Compound & Symmetry & Theory & Result \\
\hline
trigonal Cs$_3$CmSb$_2$O$_6$ & P-3m1 & r2SCAN & hole mass (in the ab plane) 1.3 m_e; hole mass (along c) 2.5 m_e \\
monoclinic Al2 Ba1 Br8 & P2/c & r²SCAN+rVV10 & hole mass (at 6° from the normal to the ab plane) 1.8 m_e; hole mass (along b) 2.8 m_e; hole mass (at 6° from a) 15 m_e \\
triclinic Cr7 O12 Ti1 & P1 & r²SCAN+U & hole mass (along [110]) 3.4 m_e \\
trigonal Cd1 Mn1 O6 Te1 & P-31c & r²SCAN+U & hole mass (in the ab plane) 3.2 m_e; hole mass (along c) 2.2 m_e \\
orthorhombic C$_8$H$_6$O$_5$Zn & Pca2$_1$ & r²SCAN+rVV10 & hole mass (along a) 2.5 m_e; hole mass (along b) 21 m_e \\
triclinic C$_{10}$H$_5$BrF$_6$O$_3$S & P-1 & r²SCAN+rVV10 & hole mass (at 14° from b) 4.2 m_e; hole mass (at 15° from the normal to the bc plane) 14 m_e \\
monoclinic Ca4 Pb1 S5 & C2/m & r2SCAN & hole mass (at 15° from c) 1.4 m_e; hole mass (at 15° from the normal to the bc plane) 1.8 m_e; hole mass (along b) 3.1 m_e \\
trigonal Mn1 O6 Pu1 Rb1 & P312 & r2SCAN & hole mass (in the ab plane) 3.5 m_e; hole mass (along c) 26 m_e \\